Simulation summary

Experiment gives LaFeO3 (orthorhombic perovskite, Pnma) a saturation moment per atom of 0.0088 μB (single crystal, in a saturating field, weak ferromagnetic moment of canted antiferromagnet, bulk). With r2SCAN meta-GGA, we obtain for LaFeO₃ (lanthanum iron oxide) [Imma] a net magnetic moment of 1.0 μB per atom.
With r2SCAN meta-GGA, we obtain for Ba₂Zn₂Ga₃ intermetallic [C2/m] an interband ε2 (0.5 eV) of 50, an interband ε2 (0.75 eV) of 30, an interband ε2 (1 eV) of 25, an interband ε2 (1.25 eV) of 20, an interband ε2 (1.5 eV) of 18 and an interband ε2 (2 eV) of 15.
With RPBE, we obtain for the (110) surface plane of CsCl-type CoZr an adsorption energy of C by RPBE of 0.81 eV.
Calculations on NaAsSeS [Pm] with r²SCAN+rVV10 yield a formation energy of -0.7 eV per atom.
With DFT (PBEsol), we obtain for Ti₂RuNiP₂ (titanium ruthenium nickel phosphide) [I-42d] a hole mass (harmonic mean over directions) of 0.665 m_e.
With DFT-LDA, we obtain for TiCr2Ag9 [P4/mmm] (remark: doubtful: it includes the strain energy of another functional's geometry) a formation energy of 0.3 eV per atom.
With r²SCAN with HSE06 band edges, we obtain for a S-on-Cd antisite in CdZnS₂ (cadmium zinc sulfide) [Pna2₁] an emission width at 300 K (hole capture at charge -1) of 0.45 eV.
Calculations on alpha-AlCuCl₄ with r²SCAN+rVV10 yield a bulk modulus of 19 GPa.
With r2SCAN meta-GGA, we obtain for Ti₂VCo₃ intermetallic [P4/mmm] a mean interband ε2 from 800 to 2500 nm of 22.
With r2SCAN meta-GGA, we obtain for ZrMoN₂ (zirconium molybdenum nitride) [Pnma] an electrons per atom (filled shells, Zr 4d) of 2.3, a band centre from the Fermi level (filled shells, Zr 4d) of -4.91 eV, an electrons per atom (filled shells, Mo 4d) of 4.6, a band centre from the Fermi level (filled shells, Mo 4d) of -4.18 eV, an electrons per atom (filled shells, N 2p) of 4.1 and a band centre from the Fermi level (filled shells, N 2p) of -5.63 eV.
With r2SCAN meta-GGA, we obtain for MgHg3S4 [R3m] (-1% uniaxial strain along [1-100]) a volume of 25 Å³ per atom.
In experiments on NiSb (P63/mmc), the density is 8.74 g/cm³ (breithauptite, X-ray density). Calculations on breithauptite (NiSb) [P6₃/mmc] with revTPSS yield a density of 8.78 g/cm³ and a states at Fermi level of 0.53 per eV per atom.
Calculations on ML MoSi₂N₄/Ru (10-10) with r²SCAN+rVV10 with HSE06 band edges (remark: this method failed a lab check: a barrier's change between two contacts, against spectra) yield an electron barrier of 0.162 eV and a hole barrier of 2.215 eV.
With r²SCAN+rVV10, we obtain for W2MoTe4Se2 [P3m1] an energy above hull of 52 meV/atom, a cohesive energy of 4.54 eV/atom, a density of 8.48 g/cm³ and a formation energy with spin-orbit coupling of -0.272 eV/atom.
With HSE06 hybrid DFT, we obtain for ZnCaSrTeO₆ [Cm] (remark: without LO-TO splitting) a highest zone-center phonon frequency of 760 cm⁻¹.
Calculations on face-centered cubic Rh (111)/rhombohedral MoS₂ (0001) with r²SCAN+rVV10 yield a shortest distance across of 2.31 Å and an interface dipole of 0.19 eV.
With r2SCAN meta-GGA, we obtain for dolomite-type MgCdC2O6 [R-3] (-4.5% uniaxial strain along [11-20], other dimensions held) (remark: doubtful) a hole mass (harmonic mean over directions) of 2.341 m_e.
With r²SCAN+rVV10, we obtain for monolayer GaTe on Al(110) a unrelaxed work of separation of 0.431 J/m², a spacing of 2.844 Å and a work function of the contact of 4.124 eV.
Calculations on Remeika phase Sn₁₃Ru₄La₃ with r2SCAN meta-GGA yield a states at Fermi level with spin-orbit coupling of 0.43 per eV per atom.
Calculations on V3(PO4)2 [P4332] with r²SCAN+U yield a formation energy of -2.4 eV per atom.
With SevenNet-l3i5 (machine-learned potential), we obtain for Sr₂OBrI [C2/m] a formation energy of -2.4 eV per atom.
With rVV10, we obtain for a two-dimensional crystal of CoS₂O₆F₂ [P-3] (2 layers) a mean electron effective mass of 6.35 electron masses.
With r2SCAN meta-GGA, we obtain for FeNi2Ir [Pmmn] a formation energy of -0.1 eV per atom.
With r2SCAN meta-GGA, we obtain for Ta₈Mo intermetallic [I4/mmm] a mean Bader charge (Ta) of 0.08 e and a mean Bader charge (Mo) of -0.63 e.
Calculations on MgSn₂O₂Cl₂ [C2/m] with HISS yield a calculated band gap of 3.3 eV.
With r2SCAN meta-GGA, we obtain for Sr(AsF6)F [P-1] a quadrupole coupling size (As) of 27.4 MHz and a highest NQR line (As) of 13.7 MHz.
With r²SCAN+U, we obtain for Sr₁₆Ti₁₂O₃₉ (strontium titanium oxide) [P1] an elastic constant (C24) of 0.1 GPa, an elastic constant (C25) of 0.1 GPa, an elastic constant (C26) of 0.1 GPa, an elastic constant (C34) of 0.2 GPa, an elastic constant (C35) of -0.1 GPa and an elastic constant (C36) of -0.2 GPa.
With r2SCAN meta-GGA, we obtain for Sc₄ZnAl₃ intermetallic [R-3m] a volume of 19 Å³ per atom.
With DFT (PBEsol), we obtain for Ru₂BaBGe₂ [P4/mmm] a density of 7.728 g/cm³, a mean distance to the nearest neighbour of 2.404 Å, a lattice constant a of 4.157 Å, a lattice constant c of 6.162 Å and a mean distance from the Ba site to its 2 nearest neighbours of 3.081 Å.
With DFT (PBEsol), we obtain for Ca2IrAlO6 [C2/m] a net magnetic moment of 0.1 μB per atom.
Calculations on ML HfSe₂/CoSi₂ (110) with r²SCAN+rVV10 yield a unrelaxed work of separation of 0.553 J/m², a spacing of 2.659 Å, a work function of the contact of 5.060 eV and a change of vacuum level on adding the sheet of -0.132 eV.
In experiments on Ga0.5In0.5As (alloy, F-43m), the pressure slope of the gap is 109.5 meV/GPa. With r²SCAN+rVV10, we obtain for CuAu-I ordered InGaAs2 [P-4m2] a gap slope with pressure of 91.7 meV/GPa, a calculated gap slope with log volume of -6.10 eV, a calculated least direct gap slope with log volume of -6.10 eV and a hydrostatic bulk modulus of 66.5 GPa.